First-principles data

SevenNet-0 (machine-learned potential) gives tetragonal Ag2PbSe4Zn (I-4) (on the lattice of Ag2ZnPbS4) a lowest optical phonon frequency at Γ (imaginary shown as negative) of -46.98 cm⁻¹.
r2SCAN+rVV10 gives orthorhombic BaPb2S3 (Immm) a computed minimum vertical gap between the valence and conduction bands of 1.93 eV and a computed energy gap including spin-orbit interaction of 1.19 eV.
r2SCAN with HSE06 band edges gives F on O's site in tetragonal YNbO4 (I41/a) (in the growth that favours it most) an E_f(q = +1, EF = E_VBM) of -3.05 eV and an E_f(q = 0, EF = E_VBM) of 1.08 eV.
r2SCAN+rVV10 with HSE06 band edges gives interstitial Sn in SnS2 (R-3m) (remark: further charges may be stable) a PL band width W(300 K) for hole capture by the +2 state of 0.35 eV.
r2SCAN+rVV10 predicts that monoclinic HfZrO4 (10-2) [ferroelectric hafnia (210)] on top of monoclinic ScAl3N4 (010) [wurtzite (11-20)] has a separation work of 2.04 J m⁻², a shortest interatomic distance across the interface of 1.80 Å and an interfacial dipole energy of 0.22 eV.
PBEsol gives TiBeGe (P63/mmc) a bulk modulus B0 of 135 GPa.
r2SCAN+rVV10 predicts that rhombohedral BaGeNi2 (R-3m) has a volume of 20.2 Å³ per atom.
r2SCAN predicts that CdGa4P4S (R3m) has a heat of formation of -0.56 eV/atom.
r2SCAN with spin–orbit coupling predicts that holes in RuAl2 (Fddd) (remark: The undoped crystal's own electrons and holes change the coefficient by 10 μV/K or more up to 10¹⁸ per cm³ at 300 K, up to 10¹⁹ at 600 K and up to 10¹⁹ at 900 K, and the second set's often at heavier doping and lower temperature too. Those values hang on the gap, and on giving electrons and holes the same relaxation time. HSE06 gives these bands a gap of 0.58 eV) has a S (900 K, doping 1e+18 cm⁻³) of 76 μV K⁻¹, a S (900 K, doping 1e+19 cm⁻³) of 93 μV K⁻¹ and a S (900 K, doping 1e+20 cm⁻³) of 105 μV K⁻¹.
r2SCAN gives rhombohedral In4S8Sn (R3m) a computed minimum vertical gap between the valence and conduction bands of 0.79 eV and a computed energy gap including spin-orbit interaction of 0.77 eV. Measurements on In4S8Sn (Fd-3m) find a band gap of 2.0 eV (approximate). Measurements on In4S8Sn (cubic, Fd-3m) find an optical gap of 2.08 eV (powder, 298 K, diffuse reflectance Tauc plot).
LDA predicts that orthorhombic GeIrTi (010) (Pnma) (7.9 Å film) has a surface electron affinity χ of 4.44 eV.
r2SCAN predicts that cubic ordered In0.75Al1.25O3 (Ia-3d) (at 300 K) has a Λ_median of heat-carrying phonons of 32 nm, a κ-weighted median phonon speed of 3.7 km s⁻¹ and a median lifetime of heat-carrying phonons of 6.8 ps.
r2SCAN+rVV10 predicts that Ti(0001) on YB6(111) (calcium hexaboride structure) has an interfacial separation of 1.59 Å.
r2SCAN+rVV10 with HSE06 band edges gives a Te antisite on the Cd site in cubic ordered Mg0.75Cd0.25Te (P-43m) a (2+/1+) charge transition level above the VBM of 0.39 eV, a (2+/1+) charge transition level below the CBM of 2.36 eV, a (1+/0) charge transition level above the VBM of 0.82 eV, a (1+/0) charge transition level below the CBM of 1.94 eV, a (0/1-) charge transition level above the VBM of 1.94 eV and a (0/1-) charge transition level below the CBM of 0.81 eV.
r2SCAN gives trigonal Au3RbS2 (P-3m1) a bulk modulus B0 of 14 GPa.
r2SCAN gives orthorhombic Ni3PdV2 (Pmm2) a P(EF) of -2 %.